Computed values

Compound	Space group	System	Theory	Result
Ba4RhS	C2/m	-	r²SCAN+rVV10	cell volume per atom 44.8 A^3/atom
Co4Fe3	-	(001)-oriented film, about 10 Å thick ({100} on the underlying cubic axes)	vdW-DF-cx+SOC	total magnetic moment per atom 2.11 Bohr magnetons per atom
WZrSrO6	P-31c, #163	at 300 K	DFT (r2SCAN)	grain-interior phonon thermal conductivity parallel to a at 100 nm grain size 3.0 W/m-K; lattice thermal conductivity along the b axis within a single 100 nm grain 3.0 W/m-K; lattice thermal conductivity along the c axis within a single 100 nm grain 1.7 W/m-K
Al2ZnIr3	P4/mmm, #123	-	DFT (r2SCAN)	DOS at the Fermi level (SOC included) 0.17 per eV per atom; cohesive energy including spin-orbit coupling 5.43 eV per atom